We ran r2SCAN meta-GGA on K2LiYH6 (potassium lithium yttrium hydride) (space group Fm-3m, cubic) and found that its conventional cell volume (40 atoms) is 622.8 Å³. When CsMo3Se3 (cesium molybdenum selenide) (space group P63/m, hexagonal) is calculated with r2SCAN meta-GGA, the conventional cell volume (14 atoms) is 369.3 Å³ and the volume per atom is 26.38 Å³. We ran r2SCAN meta-GGA on Al4AsGaP4 (space group R3m, rhombohedral) and found that its conventional cell volume (hexagonal axes) is 627.0 Å³, its number of formula units Z is 3 and its volume per atom is 20.90 Å³. When MnFeAs2O6 (space group Cm) is calculated with DFT (PBE), the conventional cell volume is 267.1 Å³, the number of atoms in the cell is 20 and the volume per atom is 13.36 Å³. We ran HSE06 hybrid DFT on Sr2LaNbO6 (strontium lanthanum niobium oxide) (space group Fm-3m, cubic) and found that its conventional cell volume is 631.6 Å³ and its number of formula units Z is 4. When Fe2CoGa intermetallic (space group F-43m, cubic) is calculated with DFT (PBEsol), the conventional cell volume (16 atoms) is 181.6 Å³ and the volume per atom is 11.35 Å³. When O2Sc2Te (space group P-3m1, trigonal) is calculated with DFT (PBEsol), the conventional cell volume is 77.64 Å³ and the number of atoms in the cell is 5. We ran r2SCAN+rVV10 on BrHISc (space group P63mc, hexagonal) and found that its conventional cell volume is 172.0 Å³ and its number of formula units Z is 2. We ran r2SCAN+U on post-spinel Mn2NaO4 and found that its conventional cell volume is 283.6 Å³ and its number of atoms in the cell is 28. We ran r2SCAN meta-GGA on TiAlNb2C4 (space group C2/m) and found that its conventional cell volume (16 atoms) is 169.4 Å³. We ran DFT (PBEsol) on Hf3ZrO2Te2 (space group P3m1) and found that its conventional cell volume is 137.0 Å³, its number of atoms in the cell is 8 and its volume per atom is 17.12 Å³. When CoPS3 (space group C2/m) is calculated with DFT-LDA, the conventional cell volume (Z = 4) is 325.1 Å³ and the volume per atom is 16.25 Å³. We ran r2SCAN+rVV10 on Ag2BeGeTe4 (space group I-4) and found that its conventional cell volume (16 atoms) is 451.4 Å³ and its volume per atom is 28.21 Å³. When Sr5Ag intermetallic (space group P4/mmm, tetragonal) is calculated with DFT (PBEsol), the conventional cell volume (6 atoms) is 260.0 Å³. We ran r2SCAN+U on Zn4NiO5 (zinc nickel oxide) (space group R3m, rhombohedral) and found that its conventional cell volume (hexagonal axes, Z = 6) is 681.6 Å³. When Li4ZnN2 (lithium zinc nitride) (space group R-3m, rhombohedral) is calculated with r2SCAN meta-GGA, the conventional cell volume (hexagonal axes) is 214.2 Å³ and the number of formula units Z is 3.